CrIr6Mn in P-6m2, #187 | r²SCAN | unit cell volume (Z = 1) 110.3 Å³ | volume per atom 13.79 Å³
BaPb3SSe5Sr2 in P1, #1 | GGA-PBEsol | volume of the unit cell (Z = 1) 355.4 Å³
δ′-NTi2 | SOGGA11 | unit cell volume (12 atoms) 154.8 Å³ | volume per atom 12.90 Å³
MnPt6In in P4/mmm | SevenNet-0 (machine-learned potential) | volume of the conventional unit cell 127.8 Å³ | number of atoms in the cell 8 | volume per atom 15.97 Å³
GaAlAsSb in Pmm2 | optB88-vdW | cell volume V 108.0 Å³ | number of atoms in the cell 4
Cu2MnSiS3Se in Cm | LDA | unit-cell volume 290.7 Å³ | number of formula units Z 2
CdSn4Te5 in I4/mmm | r²SCAN | unit cell volume 628.6 Å³ | number of formula units Z 2
Al4As3N in Amm2, #38 | HSE | volume of the conventional unit cell 306.5 Å³ | number of formula units Z 2 | volume per atom 19.16 Å³
ilmenite NaO3Sb | MACE-MPA-0 (machine-learned potential) | cell volume (hexagonal axes) 400.8 Å³ | number of formula units Z 6 | volume per atom 13.36 Å³
Hg4SSeTe2 in P-42m | PET-OMat-S (machine-learned potential) | cell volume 262.2 Å³ | number of formula units Z 1 | volume per atom 32.78 Å³
RbTl2TmI6 in R3 | r2SCAN+rVV10 | unit-cell volume (hexagonal axes) 1376 Å³ | number of atoms in the cell 30 | volume per atom 45.87 Å³
Ba2Mo3P4Re in P4_2/mcm, #132 | GGA-PBE | cell volume (20 atoms) 418.4 Å³ | volume per atom 20.92 Å³
HfO5W in Pc, #7 | GGA-PBE | unit-cell volume 198.8 Å³ | number of atoms in the cell 14
Cl6In2KTi in R3, #146 | PET-OMat-S (machine-learned potential) | conventional cell volume (hexagonal axes, Z = 3) 942.0 Å³
Au6Ge5In2Sn3Sr4 in Fmm2, #42 | GGA-PBEsol | unit cell volume 1836 Å³ | number of formula units Z 4 | volume per atom 22.95 Å³
Na4Ag2Fe3O6 in C2/c | PBE+U | volume of the unit cell (60 atoms) 835.2 Å³